First-principles data

[SevenNet-l3i5 (machine-learned potential)] MgRh5 (space group P-62m, hexagonal): unit cell volume (Z = 1) = 86.82 Å³
[rev-vdW-DF2] zinc tin nitride (space group P3m1, trigonal): unit cell volume = 55.37 Å³, number of atoms in the cell = 4
[DFT (r2SCAN)] BCo2Nb (space group P2_1/c, monoclinic): volume of the conventional unit cell (Z = 4) = 172.3 Å³
[r2SCAN+rVV10] Ag14Cd6GaGdSe14Sn6Te14 (space group P1, triclinic): volume of the unit cell (56 atoms) = 1671 Å³
[hybrid DFT (HSE06)] NaErTe2 (space group R-3m): unit-cell volume (hexagonal axes, Z = 3) = 381.9 Å³
[DFT (PBEsol)] F2GaH4Lu (space group I4/mmm, tetragonal): conventional cell volume (Z = 2) = 231.3 Å³
[DFT (PBEsol)] Ra2AsPH2 (space group Pm): unit cell volume = 159.5 Å³, number of formula units Z = 1
[DFT (PBEsol)] Hf3MoN4 (space group P-6m2, hexagonal): unit cell volume (8 atoms) = 87.91 Å³, volume per atom = 10.99 Å³
[DFT (r2SCAN)] AlF6Y (space group Imma, orthorhombic): unit cell volume (32 atoms) = 612.2 Å³
[hybrid DFT (HSE06)] calcium nitride hydride (space group R3m, rhombohedral): unit cell volume (hexagonal axes) = 197.8 Å³, number of formula units Z = 3, volume per atom = 16.49 Å³
[rVV10] Li2ThSnSe4 (space group P2/m): volume of the conventional unit cell = 204.3 Å³, number of formula units Z = 1
[r2SCAN+rVV10] S5Sb2Zn2 (space group P6_3/mmc, hexagonal): unit-cell volume (Z = 2) = 407.5 Å³, volume per atom = 22.64 Å³
[r2SCAN+rVV10] Au2O3 (space group Fdd2): conventional cell volume = 518.8 Å³, number of atoms in the cell = 40
[DFT (r2SCAN)] Zn2Ga3Sn (space group Cmcm): cell volume (Z = 4) = 443.8 Å³
[HSE06+D3] AgIO6Zr (space group P312, trigonal): unit-cell volume (9 atoms) = 124.3 Å³, volume per atom = 13.81 Å³
[DFT (PBEsol)] Bi2K3O9Ta (space group P4/mmm, tetragonal): unit cell volume (Z = 1) = 210.9 Å³
[SevenNet-l3i5 (machine-learned potential)] PdNi5 (space group P-6m2): cell volume = 70.45 Å³, number of formula units Z = 1
[DFT (PBEsol)] HfO12Pb4Ti2Zr (space group I4mm, tetragonal): unit cell volume (40 atoms) = 532.1 Å³
[r2SCAN+rVV10] Ba6IrO2 (space group C2/c): unit-cell volume = 1534 Å³, number of atoms in the cell = 36, volume per atom = 42.60 Å³
[PW91] Zr5Sn3 (space group P63/mcm): volume of the unit cell = 369.0 Å³, number of formula units Z = 2
[DFT (r2SCAN)] Br4CsCu2Li (space group I222, orthorhombic): volume of the unit cell = 516.5 Å³, number of atoms in the cell = 16
[DFT (r2SCAN)] AlGaIn2O6 (space group R3, rhombohedral): unit-cell volume (hexagonal axes, 30 atoms) = 326.2 Å³, volume per atom = 10.87 Å³
[MACE-MPA-0 (machine-learned potential)] Hg2Mg6S7Se (space group P3m1, trigonal): unit-cell volume (16 atoms) = 394.0 Å³
[DFT (r2SCAN)] LaPd2 (space group Cmcm, orthorhombic): volume of the unit cell (Z = 4) = 254.5 Å³
[r2SCAN+D3(BJ)] BaSr2Te3 (space group P-3m1, trigonal): unit-cell volume = 233.9 Å³, number of atoms in the cell = 6
[DFT (PBEsol)] alpha-cristobalite silica (space group P4_12_12, tetragonal): unit cell volume (Z = 4) = 177.6 Å³
[DFT (r2SCAN)] TaW2Ge (space group P4/nmm): volume of the conventional unit cell (Z = 2) = 128.5 Å³
[vdW-DF] cubic perovskite AlBiO3 (space group Pm-3m, cubic): unit-cell volume = 56.56 Å³, number of formula units Z = 1
[DFT (PBEsol)] Cu4Ir (space group Immm, orthorhombic): cell volume V = 120.5 Å³, number of atoms in the cell = 10, volume per atom = 12.05 Å³
[DFT (PBE)] Ge2Mn6Sn4Zr (space group P6/mmm, hexagonal): cell volume V = 213.2 Å³, number of formula units Z = 1
[DFT (PBE)] monoclinic copper germanium sulfide: unit-cell volume (24 atoms) = 453.3 Å³
[rev-vdW-DF2] GeMgO2 (space group P4/nmm, tetragonal): conventional cell volume (Z = 2) = 107.6 Å³, volume per atom = 13.45 Å³